[r²SCAN] Ti₃CO (C2/c, monoclinic) (remark: metallic, and in good metals electrons carry most of the heat): B/G ratio = 1.85, longitudinal elastic wave velocity (vl) = 8.12 km s⁻¹, transverse sound velocity = 4.55 km s⁻¹, mean sound velocity vm = 5.07 km s⁻¹, Debye temperature θD = 665 K, minimum lattice contribution to the thermal conductivity = 1.9 W/mK
[r²SCAN] ScPt₂ZnGa₂ (P3̄m1, trigonal) (remark: metallic, and in good metals electrons carry most of the heat): B/G ratio = 4.76, longitudinal elastic wave velocity (vl) = 3.94 km s⁻¹, transverse sound velocity = 1.60 km s⁻¹, mean sound velocity vm = 1.81 km s⁻¹, Debye temperature θD = 213 K, minimum lattice contribution to the thermal conductivity = 0.62 W/mK
[r²SCAN+rVV10] Ba₁₂RhPt₅ (C2/m, monoclinic) (remark: metallic, and in good metals electrons carry most of the heat): B/G ratio = 2.38, longitudinal elastic wave velocity (vl) = 2.04 km s⁻¹, transverse sound velocity = 1.06 km s⁻¹, mean sound velocity vm = 1.19 km s⁻¹, Debye temperature θD = 100 K, minimum lattice contribution to the thermal conductivity = 0.19 W/mK
[r²SCAN+U] CrNbO₄ (Pbcn, orthorhombic): B/G ratio = 2.16, longitudinal elastic wave velocity (vl) = 8.48 km s⁻¹, transverse sound velocity = 4.54 km s⁻¹, mean sound velocity vm = 5.07 km s⁻¹, Debye temperature θD = 687 K, minimum lattice contribution to the thermal conductivity = 2.0 W/mK
[r²SCAN] Cd₃O₂S (Cc, monoclinic): B/G ratio = 5.49, longitudinal elastic wave velocity (vl) = 4.30 km s⁻¹, transverse sound velocity = 1.64 km s⁻¹, mean sound velocity vm = 1.87 km s⁻¹, Debye temperature θD = 209 K, minimum lattice contribution to the thermal conductivity = 0.60 W/mK
[r²SCAN] YCuAu4Ga2 (R-3m) (remark: metallic, and in good metals electrons carry most of the heat): B/G ratio = 4.09, longitudinal elastic wave velocity (vl) = 3.42 km s⁻¹, transverse sound velocity = 1.47 km s⁻¹, mean sound velocity vm = 1.66 km s⁻¹, Debye temperature θD = 189 K, minimum lattice contribution to the thermal conductivity = 0.51 W/mK
[r²SCAN] Mg₄Au₂Sn (R3̄m, rhombohedral) (remark: metallic, and in good metals electrons carry most of the heat): B/G ratio = 3.36, longitudinal elastic wave velocity (vl) = 3.45 km s⁻¹, transverse sound velocity = 1.59 km s⁻¹, mean sound velocity vm = 1.80 km s⁻¹, Debye temperature θD = 194 K, minimum lattice contribution to the thermal conductivity = 0.49 W/mK
[r²SCAN+rVV10] K₂C₄O₂S₂·2H₂O (P2₁/c, monoclinic): B/G ratio = 2.04, longitudinal elastic wave velocity (vl) = 3.92 km s⁻¹, transverse sound velocity = 2.14 km s⁻¹, mean sound velocity vm = 2.38 km s⁻¹, Debye temperature θD = 295 K, minimum lattice contribution to the thermal conductivity = 0.79 W/mK
[r²SCAN+rVV10] Ca₂P (Fm3̄m, cubic) (remark: metallic, and in good metals electrons carry most of the heat): B/G ratio = 1.60, longitudinal elastic wave velocity (vl) = 6.21 km s⁻¹, transverse sound velocity = 3.63 km s⁻¹, mean sound velocity vm = 4.03 km s⁻¹, Debye temperature θD = 404 K, minimum lattice contribution to the thermal conductivity = 0.85 W/mK
[r²SCAN+rVV10] CH₂ClF (P2₁, monoclinic): B/G ratio = 1.67, longitudinal elastic wave velocity (vl) = 3.10 km s⁻¹, transverse sound velocity = 1.79 km s⁻¹, mean sound velocity vm = 1.99 km s⁻¹, Debye temperature θD = 255 K, minimum lattice contribution to the thermal conductivity = 0.69 W/mK
[r²SCAN] Mg₂Ir₂Si (Immm, orthorhombic) (remark: metallic, and in good metals electrons carry most of the heat): B/G ratio = 2.34, longitudinal elastic wave velocity (vl) = 4.84 km s⁻¹, transverse sound velocity = 2.52 km s⁻¹, mean sound velocity vm = 2.82 km s⁻¹, Debye temperature θD = 330 K, minimum lattice contribution to the thermal conductivity = 0.85 W/mK
[r²SCAN+rVV10] C₂₄H₂₄B₂O₆ (P1̄, triclinic): B/G ratio = 1.97, longitudinal elastic wave velocity (vl) = 4.21 km s⁻¹, transverse sound velocity = 2.32 km s⁻¹, mean sound velocity vm = 2.58 km s⁻¹, Debye temperature θD = 372 K, minimum lattice contribution to the thermal conductivity = 1.2 W/mK